PBE gives LiGaSe2 (R3m) a unit cell volume (hexagonal axes) of 291.1 Å³ and a number of formula units Z of 3.
r²SCAN gives CdCu7 (Fm-3m) a unit cell volume of 402.5 Å³, a number of formula units Z of 4 and a volume per atom of 12.58 Å³.